| Compound | Space group | Theory | Result |
|---|---|---|---|
| IrRu2 | Immm | MACE-MPA-0 (machine-learned potential) | cell volume V 85.24 Å³; number of atoms in the cell 6 |
| CaCdO2 | P4/mmm | PBEsol | cell volume V (4 atoms) 57.19 Å³ |
| GaSb-I | - | vdW-DF-cx | cell volume V (8 atoms) 236.1 Å³ |
| HgVO3 | P-1 | LDA+U | cell volume V (10 atoms) 131.9 Å³ |
| VWMo2S8 | P3m1 | PBE+D3(BJ) | cell volume V 205.2 Å³; number of formula units Z 1 |
| Tl3Bi2Mn2Br13 | P1 | r2SCAN | cell volume V (Z = 1) 707.0 Å³; volume per atom 35.35 Å³ |
| Sr2NiSbO6 | R-3 | r2SCAN | cell volume V (hexagonal axes, Z = 3) 360.9 Å³ |
| In2Al5As4Sb3 | R3m | LDA | cell volume V (hexagonal axes, Z = 3) 1104 Å³ |
| LiMn4Ga8 | I4/mmm | r2SCAN | cell volume V 399.4 Å³; number of atoms in the cell 26 |
| 2H-AlN | - | r2SCAN | cell volume V (Z = 2) 41.56 Å³ |
| Li3Ge | Fm-3m | r2SCAN | cell volume V 238.2 Å³; number of atoms in the cell 16 |
| garnet-type Co3Al2Si3O12 | - | r2SCANh | cell volume V 1486 Å³; number of formula units Z 8 |
| BiSbTe5 | Cm | LDA | cell volume V 482.1 Å³; number of atoms in the cell 14; volume per atom 34.44 Å³ |
| Ru2CoNiSi8 | C2/m | MACE-MPA-0 (machine-learned potential) | cell volume V 337.6 Å³; number of atoms in the cell 24 |
| C3Si7 | R3m | PBEsol | cell volume V (hexagonal axes) 391.9 Å³; number of atoms in the cell 30 |
| RbNdTa2O6 | P-1 | r2SCAN | cell volume V 664.0 Å³; number of formula units Z 4; volume per atom 16.60 Å³ |
| Pb5I2F8 | R3m | r2SCAN+rVV10 | cell volume V (hexagonal axes, 45 atoms) 894.2 Å³ |
| KMgAs | P4/nmm | PBE | cell volume V (Z = 2) 164.6 Å³ |
| Pb2SnCd2S5 | R3m | PET-MAD-S 1.6 (machine-learned potential) | cell volume V (hexagonal axes, Z = 3) 706.6 Å³ |
| Cs2ScInBr6 | Fm-3m | r2SCAN+rVV10 | cell volume V 1488 Å³; number of formula units Z 4 |
| AgZn2GaSe4 | I-42m | PET-OMat-S (machine-learned potential) | cell volume V 394.9 Å³; number of atoms in the cell 16 |
| GeC | P2/m | PET-OMat-S+D3(BJ) (machine-learned potential) | cell volume V 119.9 Å³; number of atoms in the cell 8 |
| Bi2MgTe4 | R-3m | vdW-DF-cx | cell volume V (hexagonal axes, 21 atoms) 680.6 Å³ |
| MgSc2SnO6 | P-6m2 | HSE06 | cell volume V 119.9 Å³; number of formula units Z 1 |